Simulation summary

[r2SCAN+D4] W2SeS3 (P-6m2), temperature: 300: vdW-corrected r2SCAN phonon thermal conductivity κph in the direction of best heat conduction at room temperature = 147.3 W/(m·K), isotope-pure κph at room temperature, averaged over directions (BTE, r2SCAN) = 124.47 W/(m·K), four-phonon scattering rate of heat-carrying phonons normalized to their total rate at room temperature (Boltzmann equation, r2SCAN functional) = 4.0 %, mean free path above which phonons carry half of the heat at room temperature (Boltzmann transport, r²SCAN) = 316.5 nm, r2SCAN-BTE κl ∥ a at room temperature = 147.34 W/(m·K), r2SCAN lattice thermal conductivity κL in the b direction at room temperature from the phonon Boltzmann equation = 147.34 W/(m·K)